hcp Re
functional: revPBE+D3
volume of the unit cell (2 atoms): 29.08 Å³

Na3TaS4 (space group P-421c)
functional: r2SCAN+rVV10
volume of the unit cell (Z = 2): 360.6 Å³